1. Fe3InSn2 (P6/mmm): r2SCAN volume of the conventional unit cell 108.7 Å³, number of atoms in the cell 6
2. PtNi2Si (I-4m2): r2SCAN volume of the conventional unit cell 95.20 Å³, number of formula units Z 2